First-principles data

ordered Ba₀.₅Ca₀.₅CuO₂ (Amm2) by WC -> unit cell volume 231.2 Å³, number of atoms in the cell 16
Ti₃O (Cmcm) by MACE-MPA-0 (machine-learned potential) -> unit cell volume (16 atoms) 232.6 Å³
MnFe₁₄Si (Pm3̄m) by r2SCAN meta-GGA -> unit cell volume (Z = 1) 189.8 Å³, volume per atom 11.86 Å³
CuInGaTe4 (P222) by MACE-MPA-0 (machine-learned potential) -> unit cell volume (Z = 1) 224.5 Å³, volume per atom 32.07 Å³
CO2 (Fd-3m) by TPSS -> unit cell volume (24 atoms) 256.1 Å³, volume per atom 10.67 Å³
scheelite-type HfSiO₄ (I4₁/a) by r2SCAN meta-GGA -> unit cell volume 233.0 Å³, number of formula units Z 4, volume per atom 9.710 Å³
VTa (P4/nmm) by optPBE-vdW -> unit cell volume (4 atoms) 63.99 Å³, volume per atom 16.00 Å³
Fe4Ti2O9 (P-1) by r2SCAN+U -> unit cell volume (30 atoms) 313.2 Å³